Simulation summary

According to DFT (r2SCAN), rubidium hexafluorosilicate in Fm$\bar{3}$m (species: H2O) has an energy given off on taking up H2O of 0.64 eV per molecule and a mass that the first step takes up as H2O of 0.0 %.